DFT results

MgLa2HfO6 (magnesium lanthanum hafnium oxide) [R-3] / DFT-PBEsol / conventional cell volume (hexagonal axes, 30 atoms): 384.6 Å³ / volume per atom: 12.82 Å³
Co [Fm-3m] / DFT-PBE / conventional cell volume: 43.43 Å³ / number of atoms in the cell: 4
Rb3AlSb2 (rubidium aluminum antimonide) [Ibam] / r2SCAN+rVV10 / conventional cell volume: 967.0 Å³ / number of formula units Z: 4 / volume per atom: 40.29 Å³
intermetallic Ir2PtCuAl4 [C222] / DFT-PBEsol / conventional cell volume: 218.8 Å³ / number of atoms in the cell: 16
TiZrGe2As2 [P4mm] / DFT-HSE06 / conventional cell volume: 104.9 Å³ / number of atoms in the cell: 6
FeGe [I4/mmm] / DFT-r2SCAN / conventional cell volume (8 atoms): 116.4 Å³
PbSc3Te6 (lead scandium telluride) [R-3] / DFT-r2SCAN / conventional cell volume (hexagonal axes, 30 atoms): 1024 Å³
Ag6Ge2O7 [P2_1] / DFT-r2SCAN / conventional cell volume: 872.4 Å³ / number of formula units Z: 4 / volume per atom: 14.54 Å³